Calculated properties

Compound  Symmetry  Functional  Result
SnWO5  Amm2  SevenNet-0 (machine-learned potential)  cell volume V (Z = 2) 204.7 Å³
SnCoF$_6$  R$\bar{3}$, rhombohedral  N12  cell volume V (hexagonal axes, Z = 3) 333.0 Å³
ZnAu$_2$AgMg  P2$_1$/m, monoclinic  r2SCAN  cell volume V (10 atoms) 167.6 Å³
ordered CdSe$_{0.5}$Te$_{0.5}$  Pmm2, orthorhombic  PBEsol  cell volume V 372.4 Å³; number of atoms in the cell 12
Ga$_5$NP$_3$As  Imm2, orthorhombic  r2SCAN  cell volume V (Z = 2) 372.6 Å³
HfZrGe2O8  Pmmm  r2SCAN  cell volume V 134.0 Å³; number of formula units Z 1; volume per atom 11.17 Å³
In$_3$B$_4$P$_4$As$_3$  R3m, rhombohedral  PET-OMat-S (machine-learned potential)  cell volume V (hexagonal axes, 42 atoms) 752.3 Å³
Be$_3$CdS$_3$Se  P3m1, trigonal  PET-MAD-S 1.6+D3(BJ) (machine-learned potential)  cell volume V (8 atoms) 138.1 Å³
InGa$_2$Rh  I$\bar{4}$m2, tetragonal  r2SCAN  cell volume V 131.8 Å³; number of formula units Z 2
Sn$_5$ZnSr  Cc, monoclinic  r2SCAN  cell volume V 906.1 Å³; number of atoms in the cell 28
CoRb$_3$H$_6$  Fm$\bar{3}$m, cubic  LDA  cell volume V 565.9 Å³; number of formula units Z 4
Ir3Zn  Imm2  r2SCAN  cell volume V (Z = 2) 112.2 Å³